Computed values

Within r2SCAN, CaFeB4 (Pbam) is found to have a largest atomic moment of 1.29 μB, a magnetisation of 0.00 T, a size of the spin polarisation at Fermi level of 0.00 % and a lead of parallel spins over the best other order of -43 meV per magnetic atom.

NbAlSrBaO$_6$ (F$\bar{4}$3m) was studied in LDA, where its bulk modulus equals 191 GPa.

LaPdGaGe2 (I-4m2, tetragonal) was studied in r2SCAN, where its states at the Fermi level per eV per atom of its element (La 5d) equals 0.23, its states at the Fermi level per eV per atom of its element (La 4f) equals 0.12, its states at the Fermi level per eV per atom of its element (Pd 4d) equals 0.11, its states at the Fermi level per eV per atom of its element (Ga 4s) equals 0.095, its states at the Fermi level per eV per atom of its element (Ga 4p) equals 0.075 and its states at the Fermi level per eV per atom of its element (Ge 4s) equals 0.029.

Within r2SCAN, Pd5Cu2Ga (Pbam) is found to have an absorption of a small sphere in water (400 to 700 nm) of 19 μm²/μm³ and an absorption of a small sphere in water (700 to 1350 nm) of 4.3 μm²/μm³.

Within r2SCAN, zinc substituting for gallium (Zn$_{\mathrm{Ga}}$) (site 1 of 2) in GaSc$_3$O$_6$ (R$\bar{3}$) (1 in 4) is found to have a lattice constant a of 8.787 Å, a lattice constant c of 10.24 Å, a mean distance from the doped site to its 6 nearest neighbours of 2.018 Å and a change in volume per atom of 0.400 %.

Co$_5$TiSc$_2$B$_2$ (P4/mbm) was studied in r2SCAN+rVV10, where its ratio of the second-greatest to the greatest of the three principal plasma energies equals 0.29, its share of sunlight that a flat surface absorbs equals 47 %, its transmittance of daylight through a film 10 nm thick equals 21 %, its plasmonic quality −ε1/ε2 at 633 nm equals 0.00, its reflectance at 633 nm equals 50 % and its contrast of the reflectance between polarisations at 633 nm equals 2 points.

Mn$_2$La$_2$O$_7$ (Fd$\bar{3}$m) was studied in r2SCAN+U, where its gap slope with pressure equals 29.1 meV/GPa, its calculated gap slope with log volume equals -5.15 eV, its calculated least direct gap slope with log volume equals -5.71 eV, its log moment slope with log volume equals 0.90 and its hydrostatic bulk modulus equals 177 GPa.

Ti$_2$Zr$_4$C$_3$Sb$_3$ (C2/c) was studied in r2SCAN, where its band centre from the Fermi level (filled shells, Sb 5s) equals -9.97 eV, its electrons per atom (filled shells, Sb 5p) equals 3.5 and its band centre from the Fermi level (filled shells, Sb 5p) equals -3.54 eV.

Within r2SCAN+rVV10, Pm-3m TbMg(110) on Pnma BaCu2Se2(001) is found to have a shortest distance across of 2.49 Å.

CoYRbCl$_6$ (C2) was studied in HSE06, where its sizes of the largest moments within atomic spheres (Co) equals 2.70 μB.

Within HSE06, a Mg$_3$NF$_3$(210) slab (Pm$\bar{3}$m) (terminated by MgF$_2$ over Mg$_2$NF, from the bulk band edges) is found to have a surface electron affinity of 1.23 eV.

Within r2SCAN shifted to the HSE06 gap, MoBi$_{14}$O$_{24}$ (I4/m) is found to have a calculated onset above band gap of 0.21 eV, an onset of direct absorption at 10 per μm of 0.97 eV, a direct absorption at 589 nm of 6.2 per μm and an efficiency of an ideal solar cell 0.5 μm thick by direct absorption of 16.5 %.

Within r2SCAN, SnAlMg$_{14}$ (Amm2) is found to have a colour CIELAB (L*) of 95, a colour CIELAB (a*) of 0.00, a colour CIELAB (b*) of 0.00 and a colour CIELAB (C*) of 0.00.

Within r2SCAN, from the optical spectrum, AlPt$_5$P (P4/mmm) is found to have a plasma energy of the free electrons of 3.09 eV.

C$_8$H$_9$CuF$_8$N$_4$Sb (P4/nmm) was studied in r2SCAN+rVV10, where its energy above hull equals 200 meV/atom, its cohesive energy equals 4.55 eV/atom, its density equals 2.64 g/cm³ and its formation energy with spin-orbit coupling equals -0.814 eV/atom.

Within r2SCAN+SOC, electrons in Al$_3$LuC$_3$ (P6$_3$/mmc) (remark: The undoped crystal's own electrons and holes change the coefficient by 10 μV/K or more up to 10¹⁹ per cm³ at 600 K and up to 10¹⁹ at 900 K, and the second set's often at heavier doping and lower temperature too. Those values hang on the gap, and on giving electrons and holes the same relaxation time. r2SCAN usually makes a gap too narrow. HSE06 gives these bands a gap of 0.70 eV) is found to have a Seebeck coefficient at 600 K (doping 1e+18 per cm³) of -140 μV/K, a Seebeck coefficient at 600 K (doping 1e+19 per cm³) of -316 μV/K, a Seebeck coefficient at 600 K (doping 1e+20 per cm³) of -183 μV/K and a Seebeck coefficient at 600 K (doping 1e+21 per cm³) of -60 μV/K.